Computed values

C54 TiSi2 (space group Fddd) by DFT-PBEsol => volume of the conventional unit cell (Z = 8) 331.0 Å³
Mg6 N1 Tl2 (space group Fm-3m) by MS0 => unit cell volume (Z = 4) 690.6 Å³
N8 Nb7 Zr1 (space group Pmmm) by MACE-MPA-0 (machine-learned potential) => cell volume V (16 atoms) 179.7 Å³
Nb2 O4 Sr1 (space group Pbcm) by HSEsol => cell volume 362.9 Å³, number of formula units Z 4